trigonal Mg3O11Ta6 [No. 164], (0001) facet, top layer Mg, then Mg and 3 O and, on the other side, top layer Mg, then 3 O / r²SCAN / average surface energy of the two slab faces: 1.59 J/m² / mean direction-averaged surface stress (tensile positive): -0.9 N/m
tetragonal Br4FTl5 [No. 139] / r2SCAN+rVV10 / splitting of the top two valence bands: 0.12 eV
hexagonal Al3Ni2Y [No. 191] / r²SCAN / average phonon frequency of the Y atoms: 138 cm⁻¹ / average phonon frequency of the Ni atoms: 178 cm⁻¹ / average phonon frequency of the Al atoms: 283 cm⁻¹
monoclinic AgSe4 [No. 14] / r2SCAN+rVV10 / Ag 4d PDOS at EF (states/eV/Ag atom): 0.076 / Se 4p PDOS at EF (states/eV/Se atom): 0.25
trigonal HfO6Pb2 [No. 162] / r²SCAN / atomic volume: 13.2 Å³ per atom
YAcCu2Ge2 [P-3m1] / r²SCAN / σ_abs/V for a small spherical nanoparticle in water at λ = 400–700 nm: 17 μm²/μm³ / σ_abs/V for a small spherical nanoparticle in water at λ = 700–1350 nm: 4.7 μm²/μm³
tetragonal N2SrTi [No. 129] / DD-r2SCANH with spin-orbit coupling / offset of the lowest direct gap above the band gap computed with DD-r²SCANH: 0.00 eV
InAs/InAs0.375P0.625 on InAs0.5P0.5(001) / HSE06 + spin-orbit coupling / conduction-band edge of InAs0.375P0.625 above that of InAs: 0.293 eV / valence-band edge of InAs above that of InAs0.375P0.625: 0.295 eV / calculated Eg(InAs): 0.315 eV / calculated Eg(InAs0.375P0.625): 0.903 eV
monoclinic Cl6CrTiTl [No. 15] / r2SCAN+U+rVV10 / Vzz(Tl): -5.74 ×10²¹ V/m² / electric field gradient asymmetry η at the thallium nucleus: 0.28 / Vzz(Cr): -6.66 ×10²¹ V/m² / electric field gradient asymmetry η at the chromium nucleus: 0.10 / Cr quadrupolar coupling magnitude: 24.2 MHz / highest NQR transition frequency for Cr: 12.1 MHz
IrTeSe4 [C2/m] / r2SCAN+rVV10 / K0: 45 GPa
cristobalite-type phosphoryl nitride [No. 24], negative charge carriers (e⁻) / HSE06 + spin-orbit coupling / max. power factor/τ (T = 300 K): 9.3 ×10¹⁰ W/(m K² s) / max. power factor/τ (T = 600 K): 27 ×10¹⁰ W/(m K² s) / max. power factor/τ (T = 900 K): 47 ×10¹⁰ W/(m K² s)
KMg4AsP2 [P4/mmm] / HSE06 / calculated smallest direct band-gap energy Eg,dir: 2.11 eV / calculated E_gap with SO coupling: 1.70 eV
Na2HgBr2I2 [P1] / LAK / calculated Eg: 2.82 eV
cubic Cu4GaSc [No. 216] / r²SCAN / shear modulus G: 63.7 GPa / elastic modulus: 165 GPa / Poisson's ratio ν: 0.29 / crystal density: 7.52 g cm⁻³ / hydrostatic bulk modulus: 134 GPa / AU: 0.24
cubic AgCu4Dy [No. 216], (111) facet, top layer 3 Cu, then Ag / r²SCAN / work function φ: 4.23 eV
monoclinic SeTeTi [No. 12] / r2SCAN+rVV10 / Vzz(Se): 2.95 ×10²¹ V/m² / electric field gradient asymmetry η at the selenium nucleus: 0.88
monoclinic Ba(N3)2 (barium diazide) [No. 11] / r²SCAN / Vzz(Ba): -6.04 ×10²¹ V/m² / electric field gradient asymmetry η at the barium nucleus: 0.86 / Ba quadrupolar coupling magnitude: 34.5 MHz / highest NQR transition frequency for Ba: 19.3 MHz
monoclinic Au2Ba3Sn2 [No. 12] / r²SCAN / K0: 35 GPa
cubic ordered Mg0.25Zn0.75Se [No. 215] / r²SCAN (remark: signs depend on the cell's orientation) / r41 (ionic): -0.09 pm/V
orthorhombic AsB2Nb5 [No. 69], neutral B antisite on the As site (BAs), pure-element reservoirs, 32-atom supercell / r2SCAN+D3(BJ) / energy of formation: 1.61 eV
C8H4ClN2OTl [P21/c] / r2SCAN+rVV10 / K0: 14 GPa
orthorhombic Fe2La2Mg [No. 65] / r²SCAN / second-order elastic constant C44: 24.8 GPa / second-order elastic constant C55: 31.1 GPa / second-order elastic constant C66: 30.3 GPa
TiW [Cmmm] / r²SCAN / plasma energy ħω_p: 3.68 eV / √⟨v_F²⟩: 2.81 ×10⁵ m/s / resistivity–mean free path product (ρλ): 11.6 ×10⁻¹⁶ Ω m² / lowest plasma frequency ωp: 3.53 eV / maximum plasma frequency: 3.93 eV / product of bulk resistivity and mean free path (ρ0λ) along the optimal axis: 10.7 ×10⁻¹⁶ Ω m²
trigonal ordered MoGa1.5Al3.5 [No. 150] / r²SCAN / atomic volume: 15.2 Å³ per atom